Simulation summary

Compound & Space group & Theory & Remark & Magnetic moment per formula unit [μB] \\
\hline
Ag2FeNi3O8 & R-3m & PBE & doubtful & 0.06 \\
monoclinic Tl₂V₃BiO₈ & C2/m, #12 & r2SCAN & - & 0.00 \\